When Bi$_{2}$PoTeSe [P2/m] is calculated with r2SCAN+D4, the unit cell volume (10 atoms) is 338.8 Å³ and the volume per atom is 33.88 Å³.
We ran r2SCAN+rVV10 on tetraarsenic tetrasulfide (As$_{4}$S$_{4}$) [C2/c] and found that its unit-cell volume is 801.9 Å³ and its number of atoms in the cell is 32.
We ran r²SCAN on Nd$_{2}$Fe$_{15}$Co$_{2}$ [R$\bar{3}$m] and found that its cell volume V (hexagonal axes) is 801.4 Å³, its number of atoms in the cell is 57 and its volume per atom is 14.06 Å³.
We ran GGA-PBEsol on RbBa2O6At [R-3] and found that its volume of the unit cell (hexagonal axes, 30 atoms) is 544.9 Å³.
When TaAgAl [I4mm] is calculated with GGA-PBEsol, the unit cell volume is 97.90 Å³ and the number of formula units Z is 2.
When Sn2Si3C5 [Cm] is calculated with MACE-MPA-0 (machine-learned potential), the unit cell volume is 252.2 Å³, the number of formula units Z is 2 and the volume per atom is 12.61 Å³.
We ran HSE on In4PNSb2 [R3m] and found that its cell volume V (hexagonal axes, 24 atoms) is 654.4 Å³ and its volume per atom is 27.27 Å³.
We ran r²SCAN on TaNi$_{2}$Cu [I$\bar{4}$m2] and found that its volume of the unit cell (8 atoms) is 99.06 Å³.
When CuTaO3 [R-3c] is calculated with HSE, the unit cell volume (hexagonal axes) is 331.5 Å³ and the number of atoms in the cell is 30.
We ran r²SCAN on NaTlRaO$_{3}$ [C2/c] and found that its volume of the conventional unit cell is 407.3 Å³ and its number of atoms in the cell is 24.
We ran r2SCAN+rVV10 on cesium telluride (Cs$_{2}$Te) [Pnma] and found that its unit-cell volume (Z = 4) is 582.5 Å³.
We ran r²SCAN on rhodium monoboride (RhB) [P6$_{3}$/mmc] and found that its conventional cell volume is 40.40 Å³ and its number of formula units Z is 2.
We ran PET-OMAD-S (machine-learned potential) on niobium gallium carbide MAX phase and found that its unit cell volume is 113.5 Å³, its number of formula units Z is 2 and its volume per atom is 14.18 Å³.
When Ti3TaC [Pm-3m] is calculated with MACE-MPA-0 (machine-learned potential), the unit cell volume is 73.63 Å³ and the number of atoms in the cell is 5.
When SrMgCdAs2O8 [R3] is calculated with SevenNet-l3i5 (machine-learned potential), the cell volume V (hexagonal axes, Z = 3) is 520.9 Å³.
When Pb2ZrSnO6 [Fm-3m] is calculated with rSCAN, the volume of the conventional unit cell (40 atoms) is 557.3 Å³ and the volume per atom is 13.93 Å³.